| Crystal | Symmetry | Functional | Result |
|---|---|---|---|
| antiperovskite Mg₃AsN | - | HSEsol | volume of the conventional unit cell 73.00 Å³; number of formula units Z 1 |
| MgGe₂O₅ | #2 | SevenNet-0 (machine-learned potential) | volume of the conventional unit cell (16 atoms) 168.7 Å³; volume per atom 10.54 Å³ |
| HfZrTiTe₅S | #1 | rVV10 | unit cell volume (Z = 1) 263.2 Å³; volume per atom 29.25 Å³ |
| Li₂Mg₂CO | #160 | PBEsol | unit cell volume (hexagonal axes, 18 atoms) 203.3 Å³; volume per atom 11.30 Å³ |
| MgTaCu₂ | #123 | LDA | volume of the unit cell (4 atoms) 57.00 Å³; volume per atom 14.25 Å³ |
| Ga2AlB2N5 | Imm2 | optB88-vdW | conventional cell volume (Z = 2) 181.0 Å³; volume per atom 9.048 Å³ |
| Cu2CrSnSe4 | I-42m | r2SCAN | cell volume V 376.4 Å³; number of atoms in the cell 16 |
| Mo₂Ru₃Al | #123 | MS2 | cell volume 84.26 Å³; number of formula units Z 1 |
| thallium astatide | #225 | r²SCAN+rVV10+SOC | volume of the unit cell (8 atoms) 347.1 Å³; volume per atom 43.39 Å³ |
| Ta₃W₂B | #63 | r2SCAN | unit cell volume (24 atoms) 359.8 Å³; volume per atom 14.99 Å³ |
| β-Mg3As2 | P-3m1 | PBEsol | conventional cell volume (Z = 1) 107.0 Å³; volume per atom 21.40 Å³ |
| TiNbN | #156 | PBEsol | unit cell volume 38.14 Å³; number of atoms in the cell 3; volume per atom 12.71 Å³ |